FePdAs (P2_1/m) by r2SCAN meta-GGA → Fermi-level density of states 0.45 per eV per atom
NbV2Ir3 (P4/mmm) by r2SCAN meta-GGA → Fermi-level density of states 0.78 per eV per atom
Mg4NiSb (Immm) by r2SCAN meta-GGA → Fermi-level density of states 0.42 per eV per atom
Zr2PtN (Cmcm) by r2SCAN meta-GGA → Fermi-level density of states 0.70 per eV per atom
YbFe6Ge6 (P6/mmm) by r2SCAN meta-GGA → Fermi-level density of states 0.26 per eV per atom
LiPaZrSe4 (Imma) by r2SCAN+rVV10 → Fermi-level density of states 0.43 per eV per atom
CaLa2Pd4Ga3 (P-4m2) by r2SCAN meta-GGA → Fermi-level density of states 0.64 per eV per atom
PdPt6B3 (P1) by r2SCAN meta-GGA → Fermi-level density of states 0.37 per eV per atom